DFT results

compound & symmetry & theory & result \\
\hline
ZrGeO4 & Cmmm & PBEsol & unit cell volume (Z = 2) 133.6 Å³ \\
RbAsO3 & Pm-3m & MACE-MPA-0 (machine-learned potential) & unit cell volume (Z = 1) 60.58 Å³; volume per atom 12.12 Å³ \\
Bi2CaSiO6 & P212121 & r2SCAN & unit cell volume 582.0 Å³; number of formula units Z 4 \\
Ag2BaGe3 & P6/mmm & LDA & unit cell volume 127.4 Å³; number of formula units Z 1 \\
TiTaAl2 & I4/mmm & PBE & unit cell volume (Z = 2) 131.3 Å³; volume per atom 16.41 Å³ \\
WNb3 & Immm & PBEsol & unit cell volume 135.6 Å³; number of atoms in the cell 8 \\
AlZnHf4N2 & P-6m2 & PBEsol & unit cell volume 122.5 Å³; number of formula units Z 1 \\
VTiSe4 & P2/m & r2SCAN+rVV10 & unit cell volume (Z = 1) 127.0 Å³ \\
Rb3K3Te4S2 & P-62m & r2SCAN+rVV10 & unit cell volume 484.4 Å³; number of formula units Z 1; volume per atom 40.37 Å³ \\
Sn4Ni2Ru5 & P3m1 & PBEsol & unit cell volume (Z = 1) 174.2 Å³ \\
InZn2Rh & I-4m2 & HISS & unit cell volume (Z = 2) 122.3 Å³; volume per atom 15.29 Å³ \\
PdLiAs & P63/mmc & r2SCAN & unit cell volume (Z = 2) 90.90 Å³ \\
RhRu & Pmma & r2SCAN & unit cell volume (4 atoms) 54.59 Å³ \\
ZrSc2CuO & P4/mmm & HSE06 & unit cell volume (5 atoms) 81.86 Å³ \\
WLuSr2O6 & C2/m & optB88-vdW & unit cell volume 276.4 Å³; number of atoms in the cell 20 \\
GaAu3Ba2 & Pmm2 & MS0 & unit cell volume 167.3 Å³; number of formula units Z 1 \\